Computed values

PET-OMAD-S (machine-learned potential) run on CdHgZnTe3 [P3m1, #156] finished: minimum optical phonon frequency ω_min at the Γ point (imaginary modes negative) = 21.00 cm-1
PET-OMat-S (machine-learned potential) run on EuCo3Ag2 [P6/mmm, #191] finished: minimum optical phonon frequency ω_min at the Γ point (imaginary modes negative) = 19.96 cm-1
PBE run on SrSnGe [P-6m2] finished: minimum optical phonon frequency ω_min at the Γ point (imaginary modes negative) = 39.64 cm-1
LDA run on MoSeTe [P-6m2, #187], +1% biaxial strain in the (0001) plane finished: minimum optical phonon frequency ω_min at the Γ point (imaginary modes negative) = 30.35 cm-1
PBEsol run on rock-salt SrO [Fm-3m], +0.75% biaxial strain in the (001) plane finished: minimum optical phonon frequency ω_min at the Γ point (imaginary modes negative) = 187.7 cm-1
rev-vdW-DF2 run on hexagonal-diamond Ge [P63/mmc], +1.2% biaxial strain in the (0001) plane finished: minimum optical phonon frequency ω_min at the Γ point (imaginary modes negative) = 47.52 cm-1
r2SCAN run on Nb3W3Al2 [R32] finished: minimum optical phonon frequency ω_min at the Γ point (imaginary modes negative) = 58.64 cm-1
MACE-MPA-0 (machine-learned potential) run on VTiSi [F-43m, #216] finished: minimum optical phonon frequency ω_min at the Γ point (imaginary modes negative) = 205.2 cm-1
PBEsol run on sodium indate [R-3m, #166] finished: minimum optical phonon frequency ω_min at the Γ point (imaginary modes negative) = 146.6 cm-1, isotropic average of the lattice thermal conductivity tensor at 300 K = 10.18 W/(m·K), phonon thermal conductivity perpendicular to the c-axis at 300 K = 12.91 W/(m·K), isotopically pure lattice thermal conductivity κ_pure at 300 K, averaged over x, y and z = 10.19 W/(m·K)
r2SCAN run on TiHfCN [P3m1, #156] finished: minimum optical phonon frequency ω_min at the Γ point (imaginary modes negative) = 194.2 cm-1, phonon-limited basal-plane resistivity at 300 K = 43.86 μΩ-cm, 300 K lattice-scattering resistivity along c = 23.84 μΩ-cm, total EPC strength λ = 0.630, mean free path of electrons at 300 K = 4.440 nm
PBEsol run on Ta3VC2 [P3m1] finished: minimum optical phonon frequency ω_min at the Γ point (imaginary modes negative) = 73.85 cm-1, phonon-limited basal-plane resistivity at 300 K = 26.30 μΩ-cm, 300 K lattice-scattering resistivity along c = 24.68 μΩ-cm, total EPC strength λ = 0.172, mean free path of electrons at 300 K = 13.77 nm
MACE-MPA-0 (machine-learned potential) run on AlB2-type yttrium diboride [P6/mmm, #191], +2% uniaxial strain along [11-20], other dimensions held finished: minimum optical phonon frequency ω_min at the Γ point (imaginary modes negative) = 314.2 cm-1
PBEsol run on potassium hexachlorotungstate(IV) [Fm-3m, #225] finished: minimum optical phonon frequency ω_min at the Γ point (imaginary modes negative) = 27.23 cm-1
PBEsol run on high-pressure rhombohedral KO3Cl finished: minimum optical phonon frequency ω_min at the Γ point (imaginary modes negative) = 97.02 cm-1
PBEsol run on β-lithium antimonide, +3.6% shear strain between [001] and [110] finished: minimum optical phonon frequency ω_min at the Γ point (imaginary modes negative) = 162.2 cm-1
CHGNet 0.3.0 (machine-learned potential) run on hcp Sr [P63/mmc] finished: minimum optical phonon frequency ω_min at the Γ point (imaginary modes negative) = 43.64 cm-1